Calculated properties

potassium gallium tin phosphide KGa5SnP6 in R3m
functional: HSE06
E_form: -0.5 eV atom⁻¹

RuIrZnSn intermetallic in F-43m
functional: r2SCAN
ε2^inter(0.5 eV): 21
ε2^inter(0.75 eV): 10
ε2^inter(1 eV): 6.7
ε2^inter(1.25 eV): 6.2
ε2^inter(1.5 eV): 8.8
ε2^inter(2 eV): 15

VCr5 intermetallic in Cmmm
functional: PBEsol
N(E) within ~0.2 eV of EF: 0.570 states/eV per atom

yttrium copper cobalt oxide YCu3Co4O12 in Im-3
functional: r²SCAN+U
hull distance: 36 meV atom⁻¹
crystallographic density Dx: 6.58 g/cm³